Calculated properties

Compound; Symmetry; Case; Functional; Remark; Result
Zn2TeSe; Cm; -; r²SCAN + SOC; -; undoped carriers of each sign (900 K) 1.8e+15 per cm³
LiMnO2; Fddd; neutral O interstitial, 32-atom cell; DFT (r2SCAN); -; "net spin moment of the cell 0.000 μB; largest spin moment on one atom 3.368 μB"
C4H16Cl4FeN2; P21/c; at 1.5 GPa; r²SCAN+D3(BJ); -; "longest distance from Fe to its first shell of neighbours 2.311 Å; change in volume -9.917 %"
rock-salt ScAs; Fm-3m; -; r²SCAN + SOC; The undoped crystal's own electrons and holes change the coefficient by 10 μV/K or more up to 10²¹ per cm³ at 300 K, up to 10²¹ at 600 K and up to 10²¹ at 900 K, and the second set's often at heavier doping and lower temperature too. Those values, of which some even have their sign reversed, hang on the overlap, and on giving electrons and holes the same relaxation time. r2SCAN can close a real gap. HSE06 gives these bands no gap; "undoped carriers of each sign (300 K) 6.6e+20 per cm³; undoped carriers of each sign (600 K) 6.8e+20 per cm³; undoped carriers of each sign (900 K) 7.1e+20 per cm³"